{"compound": "Al2OTi3", "space_group": "P4_132", "method": "r2SCAN meta-GGA", "resistivity temperature coefficient α at room temperature [% per K]": 0.42, "resistivity ρ at T = 77 K [μΩ cm]": 7.5, "lowest 8 nm nanowire resistivity among the three axes at room temperature [μΩ cm]": 160, "current-weighted electron mean free path at room temperature [nm]": 4.1, "Drude relaxation time at room temperature [fs]": 18, "electronic thermal conductivity κe at room temperature estimated using the Wiedemann-Franz law [W/(m K)]": 6.9}
{"compound": "Mg3Ni2Ti", "space_group": "Fd-3m", "method": "r2SCAN meta-GGA", "resistivity temperature coefficient α at room temperature [% per K]": 0.38, "resistivity ρ at T = 77 K [μΩ cm]": 3.2, "lowest 8 nm nanowire resistivity among the three axes at room temperature [μΩ cm]": 51, "current-weighted electron mean free path at room temperature [nm]": 8.0, "Drude relaxation time at room temperature [fs]": 23, "electronic thermal conductivity κe at room temperature estimated using the Wiedemann-Franz law [W/(m K)]": 25}
{"compound": "C4TaTi3", "space_group": "Pm-3m", "method": "PBEsol + spin-orbit coupling", "resistivity temperature coefficient α at room temperature [% per K]": 0.51, "resistivity ρ at T = 77 K [μΩ cm]": 0.84, "lowest 8 nm nanowire resistivity among the three axes at room temperature [μΩ cm]": 21, "current-weighted electron mean free path at room temperature [nm]": 9.7, "Drude relaxation time at room temperature [fs]": 14, "electronic thermal conductivity κe at room temperature estimated using the Wiedemann-Franz law [W/(m K)]": 52}
{"compound": "Cu2Cd Laves phase", "space_group": "P63/mmc", "method": "r2SCAN meta-GGA", "resistivity temperature coefficient α at room temperature [% per K]": 0.35, "resistivity ρ at T = 77 K [μΩ cm]": 1.3, "lowest 8 nm nanowire resistivity among the three axes at room temperature [μΩ cm]": 15, "current-weighted electron mean free path at room temperature [nm]": 15, "Drude relaxation time at room temperature [fs]": 14, "electronic thermal conductivity κe at room temperature estimated using the Wiedemann-Franz law [W/(m K)]": 110}
{"compound": "ZrNiP2", "space_group": "P4/nmm", "method": "r2SCAN meta-GGA", "resistivity temperature coefficient α at room temperature [% per K]": 0.38, "resistivity ρ at T = 77 K [μΩ cm]": 3.3, "lowest 8 nm nanowire resistivity among the three axes at room temperature [μΩ cm]": 39, "current-weighted electron mean free path at room temperature [nm]": 8.4, "Drude relaxation time at room temperature [fs]": 12, "electronic thermal conductivity κe at room temperature estimated using the Wiedemann-Franz law [W/(m K)]": 28}